Simulation summary

r²SCAN run on Ti2Ba3O7 (Fmm2, #42), (110) surface plane, a half-occupied layer of O termination above BaO, a half-occupied layer of O and Ti finished: change in distance of the outermost O atoms from the slab midplane on relaxation = -0.24 angstrom
r2SCAN with HSE06 band edges run on Cu3PSe4 (Pmn21), interstitial H finished: zero-phonon line energy E_ZPL for capture of a hole by the defect with charge 0 = 0.58 eV, relaxation energy for hole capture in charge state 0 = 0.08 eV, average vibrational quantum for hole capture by a center of charge 0 = 25 meV, Huang–Rhys factor (lower bound) for hole capture in the 0 charge state = 3.2, classical nonradiative hole-trapping barrier (defect charge 0 before capture) = 0.77 eV, emission peak energy for radiative hole capture in charge state 0 = 0.50 eV
HSE06 with spin–orbit coupling run on In0.125Al0.875P/Al0.25Ga0.75P on GaP(001) finished: band offset CBM(Al0.25Ga0.75P) − CBM(In0.125Al0.875P) = 0.400 eV, band offset VBM(In0.125Al0.875P) − VBM(Al0.25Ga0.75P) = -0.267 eV, calculated band gap of In0.125Al0.875P = 2.093 eV, calculated band gap of Al0.25Ga0.75P = 2.226 eV
r²SCAN run on gallium orthovanadate (Pnc2, #30) finished: second-order elastic constant C44 = 22.9 GPa, second-order elastic constant C55 = 87.8 GPa, second-order elastic constant C66 = 125 GPa
HSE run on VGa2MgO6 (P1, #1) finished: calculated bandgap energy = 3.0 eV
r²SCAN run on In2AuCuS4 (Fmm2, #42) (remark: signs depend on the cell's orientation) finished: piezoelectric coefficient d15 = -14.6 pC/N, piezoelectric coefficient d24 = 1.7 pC/N, piezoelectric coefficient d31 = -0.8 pC/N, piezoelectric coefficient d32 = 0.5 pC/N, piezoelectric coefficient d33 = -7.7 pC/N
r²SCAN run on YSrON (Pbcm, #57) finished: mean Sr Bader volume = 18.6 Å³, mean Y Bader volume = 14.8 Å³, mean O Bader volume = 19.1 Å³, mean N Bader volume = 22.0 Å³
r²SCAN run on Ta4Sr5O15 (P-3c1, #165), (0001) surface plane finished: surface ionisation energy = 5.4 eV
r²SCAN run on La2Rh4CuSb3 (P-4m2) finished: closest Rh–Sb contact distance = 2.56 angstrom, closest Rh–Cu contact distance = 2.58 angstrom, closest La–Rh contact distance = 3.32 angstrom
HSE run on Sr4AlNbO8 (P21/c), W on Nb's site finished: E(+/0) - E_VBM = 3.62 eV, E_CBM - E(+/0) = 0.98 eV, E(0/-) - E_VBM = 4.40 eV
LDA run on ordered Ga0.25Al0.75Sb (P3m1, #156), neutral Sb antisite on the Ga site (Sb_Ga), 32-atom cell, μi = μi(pure element) (remark: doubtful: it includes the strain energy of another functional's geometry) finished: defect formation enthalpy ΔHf = 1.5 eV
r2SCAN+rVV10 run on C15H14N2O4 (C2/c, #15) finished: electron effective mass along the b axis = 2.2 m_0, electron mass 16° off the a-axis = 11 m_0, electron effective mass at 16° from c* = 25 m_0